Simulation summary

With r²SCAN+rVV10, we obtain for C9H13F6N2O2PRu [P1] a formation energy of -0.82 eV per atom.
Calculations on CsCaHClF [Pmmm] with vdW-DF-cx yield a volume of 23.6 Å^3/atom.
Calculations on KCdZnCl5 [C2/c] with r²SCAN+rVV10 yield a theoretical band gap Eg of 4.11 eV.
With PET-MAD-S 1.6+D3(BJ) (machine-learned potential), we obtain for Hf3PtS8 [P-3m1] a formation energy of -1.56 eV per atom.
Calculations on N on Se's site in MgBeSe2 [I-42d] (in the growth that favours it most) with r²SCAN with HSE06 band edges (remark: further charges may be stable) yield a midgap formation energy of 1.83 eV.
Calculations on GaB2As3 [P3m1] with PBEsol yield a lowest zone-center optical phonon frequency (negative if imaginary) of 71.62 cm⁻¹, a κl,avg (300 K) of 55.84 W/m-K, a κL perpendicular to c at 300 K of 68.03 W/m-K and a lattice thermal conductivity (κxx + κyy + κzz)/3 at 300 K with one isotope per element of 57.26 W/m-K.
With r2SCAN, we obtain for Ge2Si [Pmma] a rigidity modulus of 60 GPa and an elastic modulus of 144 GPa.
With r2SCAN, we obtain for BaCuTe2S4 [I-42m] an unscreened intraband plasma energy of 3.55 eV, a lowest principal unscreened plasma frequency of 1.97 eV, an energy of the lowest plasmon mode of 14.59 eV, a plasmonic FOM (−Re ε/Im ε) at 633 nm of 0.34, a solar absorptance at zero transmittance of 55 % and a visible light transmittance of a 10 nm film of 57 %.